DFT results

r²SCAN shifted to the HSE06 gap predicts that GdTbAg2S4 (gadolinium terbium silver sulfide) (Cmm2, No. 35) (remark: 4f levels left out) has a computed onset above band gap of 0.53 eV, an onset of direct absorption at 10 per μm of 3.21 eV, a direct absorption at 589 nm of 0.00 per μm and an efficiency of an ideal solar cell 0.5 μm thick by direct absorption of 6.2 %.
r²SCAN shifted to the HSE06 gap predicts that MgAlVS4 (magnesium aluminum vanadium sulfide) (Imma, No. 74) has a computed onset above band gap of 0.33 eV, an onset of direct absorption at 10 per μm of 2.38 eV, a direct absorption at 589 nm of 2.9 per μm and an efficiency of an ideal solar cell 0.5 μm thick by direct absorption of 19.8 %.